Computed values

Task: estimate the r2SCAN+U result for TlBaSrYCu2O7 (space group Pm).
Answer: heat of formation -2.15 eV atom⁻¹

Q: What does r2SCAN+rVV10 give for Cu2AuF8 (space group P-1) (at 300 K)?
A: The a-axis lattice thermal conductivity of a single 100 nm grain is 2.5 W m-1 K-1, the κ_L along b in a single 100 nm grain is 2.6 W m-1 K-1 and the phonon thermal conductivity in the c direction inside one 100 nm grain is 2.2 W m-1 K-1.

Task: estimate the r²SCAN result for ZnGa2TeS3 (space group P1) (remark: signs depend on the cell's orientation).
Answer: lattice contribution to the linear electro-optic coefficient r63 0.44 pm/V, lattice contribution to the linear electro-optic coefficient r41 0.50 pm/V, lattice contribution to the linear electro-optic coefficient r52 0.43 pm/V, lattice contribution to the linear electro-optic coefficient r11 0.70 pm/V, lattice contribution to the linear electro-optic coefficient r53 0.47 pm/V and lattice contribution to the linear electro-optic coefficient r31 0.19 pm/V

Task: estimate the r2SCAN+rVV10 result for RaAgBr₃ (space group C2/m).
Answer: cell volume per atom 34.3 Å³ per atom

Q: What does PBEsol on HSE06 bands + spin-orbit coupling give for germanium carbide (space group R-3m) ((10-10) biaxial strain, ε = +3%) (remark: doubtful)?
A: The hole mobility at 300 K averaged over x, y and z is 733.7 cm²/Vs, the in-plane averaged hole mobility μ_h (strained plane, T = 300 K) is 310.8 cm²/Vs and the mobility of holes along the normal to the strained plane at T = 300 K is 1580 cm²/Vs.

Task: estimate the r²SCAN result for Sc₂V₂C₃ (space group C2/m).
Answer: principal component of the electric field gradient at the scandium site 2.04 ×10²¹ V/m², EFG asymmetry (Sc) 0.16, absolute value of the nuclear quadrupole coupling constant of scandium 10.9 MHz, frequency of the uppermost Sc NQR line 2.32 MHz, principal component of the electric field gradient at the vanadium site -8.07 ×10²¹ V/m² and EFG asymmetry (V) 0.55

Task: estimate the r²SCAN result for TiNi₄As₂ (space group P4₂/mnm).
Answer: Ti 3d electron count per atom (filled states) 3.0, centroid of the occupied Ti 3d PDOS (E_F = 0) -1.95 eV, Ni 3d electron count per atom (filled states) 8.9, centroid of the occupied Ni 3d PDOS (E_F = 0) -2.14 eV, As 4s electron count per atom (filled states) 1.6 and centroid of the occupied As 4s PDOS (E_F = 0) -12.87 eV

Task: estimate the r²SCAN result for IrRhCo₁₀Ni₂ (space group Pm) (remark: doubtful: it includes the strain energy of another functional's geometry).
Answer: heat of formation 0.05 eV atom⁻¹

Task: estimate the r2SCAN with HSE06 band edges result for C on O's site in PbAs2O6 (space group P-31m) (in the growth that favours it most) (remark: further charges may be stable).
Answer: formation energy with the Fermi level at midgap 5.41 eV

Q: What does r2SCAN+U give for MnSi2B2O8 (space group P321)?
A: The heat of formation is -2.76 eV atom⁻¹.

Task: estimate the r2SCAN+rVV10 result for NpSe₃ (space group P2₁/m).
Answer: compression modulus 32 GPa

Task: estimate the r2SCAN+rVV10 result for a-Ti₀.₆₂Hf₀.₂₄Lu₀.₁₄Ox (remark: a learned potential made the glass; this method failed its lab check; its conductivities tend to be low).
Answer: harmonic (Allen-Feldman) thermal conductivity at 100 K 0.419 W m-1 K-1, harmonic (Allen-Feldman) thermal conductivity at 150 K 0.617 W m-1 K-1, harmonic (Allen-Feldman) thermal conductivity at 200 K 0.770 W m-1 K-1, harmonic (Allen-Feldman) thermal conductivity at 250 K 0.881 W m-1 K-1, harmonic (Allen-Feldman) thermal conductivity at 400 K 1.06 W m-1 K-1 and harmonic (Allen-Feldman) thermal conductivity at 500 K 1.12 W m-1 K-1

Task: estimate the r²SCAN result for Ba₅SrIn₆ (space group Immm).
Answer: principal component of the electric field gradient at the strontium site 2.88 ×10²¹ V/m², EFG asymmetry (Sr) 0.50, absolute value of the nuclear quadrupole coupling constant of strontium 21.2 MHz and frequency of the uppermost Sr NQR line 3.47 MHz

Q: What does r²SCAN give for the 121Sb Mössbauer spectrum of LaRh₂SnSb (space group P4/nmm)?
A: The antimony isomer shift referenced to InSb is 2.10 mm/s, the quadrupole coupling eQV_zz at the Sb site is 1.80 mm/s, the principal component of the electric field gradient at the antimony site is -4.11 ×10²¹ V/m² and the EFG asymmetry (Sb) is 0.00.

Task: estimate the r2SCAN+rVV10 result for C₈H₈N₂O₃ (space group P-1).
Answer: elastic tensor component C45 -2.1 GPa, elastic tensor component C46 -0.2 GPa and elastic tensor component C56 -1.4 GPa

Q: What does r2SCAN shifted to the HSE06 gap give for ScGaTeO₆ (space group P-31c)?
A: The long-wavelength limit of the optical refractive index n_∞ is 1.93, the high-frequency dielectric constant is 3.71, the refractive index at 589 nm is 1.96, the optical anisotropy Δn in the long-wavelength limit is 0.041, the refractive-index anisotropy at 589 nm is 0.041 and the V_d is 44.